First-principles data

compound & functional & interfacial work of separation [J m-2] & shortest nearest-neighbor distance across the interface [Å] & dipole potential step across the interface [eV] \\
\hline
monoclinic Cu$_{2}$SiS$_{3}$(010)/cubic SrZrO$_{3}$(110) interface & r2SCAN+rVV10 & 1.50 & 1.63 & 1.57 \\